Calculated properties

Within r2SCAN, IrK$_3$Cl$_6$ in P-31c, trigonal is found to have a unit cell volume (20 atoms) of 627.0 Å³.
Within r²SCAN+rVV10, Rb$_2$Se$_3$ in Cmc2$_1$, orthorhombic is found to have a unit cell volume (20 atoms) of 660.6 Å³ and a volume per atom of 33.03 Å³.